Formula & Symmetry & System & Method & Remark & Result \\
\hline
Al4SbAs3 & P-43m & - & HSE06 with spin-orbit coupling & - & E$_{g}$,dir − E$_{g}$ (HSE06+SOC) 0.00 eV; decrease in the HSE06 bandgap on including SOC 0.15 eV \\
tetragonal BaMn$_{2}$O$_{8}$V$_{2}$ & I4$_{1}$/acd, tetragonal & at 300 kelvin & r2SCAN+U & - & median phonon MFP for thermal transport 14 nm; median velocity of the phonons responsible for heat conduction 2.2 km s⁻¹; median heat-carrier lifetime 6.1 ps \\
trigonal Br$_{2}$Ti & P$\bar{3}$m1, trigonal & - & PBEsol & it relaxed far from the starting structure & cell volume per atom 24 Å³/atom \\
monoclinic InLiO$_{3}$Sr & P2$_{1}$/m, monoclinic & - & r2SCAN shifted to the HSE06 gap & - & direct-transition absorption onset at α = 1 × 10⁴ cm⁻¹ 4.42 eV; theoretical blueshift of the absorption onset from the bandgap 0.17 eV; direct-transition absorption onset at α = 10 × 10⁴ cm⁻¹ 5.24 eV; absorption coefficient at 589 nm from direct transitions 0.00 per μm; ideal solar cell efficiency for a 0.5 μm thick absorber with direct absorption only 0.0 % \\
orthorhombic Te$_{2}$Y$_{5}$Zn$_{2}$ & Cmcm, orthorhombic & - & r2SCAN+rVV10 & - & total spin mag. moment incl. SO coupling 0.79 μB per formula unit \\
trigonal Al$_{3}$As$_{3}$S$_{2}$SeSi$_{3}$ & P31m, trigonal & - & r2SCAN+D3(BJ) & - & hole effective mass (harmonic mean over directions) 0.446 m_e; highest Gamma-point phonon wavenumber of the calculated cell 509.2 cm-1; mixing energy relative to AlAsSiS and AlAsSiSe in the P3m1 structure -1.757 meV per atom \\
orthorhombic S$_{4}$Sc$_{2}$Sr & Pnma, orthorhombic & interstitial sulfur & HSE06 & further charges may be stable & (0/2-) defect level above the top of the valence band 2.12 eV; (0/2-) defect level below the bottom of the conduction band 0.21 eV \\
tetragonal CrPt$_{9}$Sb$_{2}$ & P4/mmm, tetragonal & - & r2SCAN & - & magnitude of the Cr spin magnetic moment with spin-orbit coupling 3.41 μB \\
orthorhombic C$_{3}$Mg$_{2}$ & Pnnm, orthorhombic & at 300 kelvin & r2SCAN & - & cubic-to-harmonic force ratio in percent at classical thermal displacements 15; % of heat-carrying phonon scattering from 4ph processes 6; coherence contribution to lattice thermal conductivity in percent 1 \\
Y2Ru3Zn & R-3m & - & r2SCAN & - & K$_{0}$ 143 GPa \\
cubic CHoRh$_{3}$ & Pm$\bar{3}$m, cubic & - & r2SCAN & - & bare plasma frequency ω$_{pl}$ 1.96 eV; rms band velocity at the Fermi level 4.80 ×10⁵ m/s; ρλ 72.7 ×10⁻¹⁶ Ω m² \\
tetragonal Cl$_{4}$I$_{2}$K$_{2}$Re & I4/mmm, tetragonal & - & r2SCAN+rVV10 & - & Néel temperature 45 K; mean-field transition temperature T$_{MF}$ 64 K; Curie-Weiss temperature θ$_{CW}$ -100 K; magnon bandwidth W 14 meV; spin-wave velocity along the fastest direction 11 km s⁻¹; lowest magnon propagation speed 5.8 km s⁻¹ \\